Crystal & Symmetry & Case & Theory & Remark & Result \\
\hline
α-GeSe & Pnma & F on Se's site, in the growth that favours it most & r2SCAN+rVV10 with HSE06 band edges & - & formation energy with Fermi level at valence band top (charge +1) 0.76 eV; formation energy with Fermi level at valence band top (charge 0) 1.76 eV \\
NaLi2CuBr4 & I-42m & Cu on Li's site, in equilibrium with the phases into which the crystal would decompose & r2SCAN+rVV10 with HSE06 band edges & - & formation energy with Fermi level at valence band top (charge +1) -0.74 eV; formation energy with Fermi level at valence band top (charge 0) 0.11 eV \\
Ca3Al2As4 & C2/c & vacant arsenic site, 8f site at (0.15, 0.09, 0.94), most favorable growth conditions for the defect & r2SCAN with HSE06 band edges & further charges may be stable & formation energy with Fermi level at valence band top (charge -3) 6.52 eV \\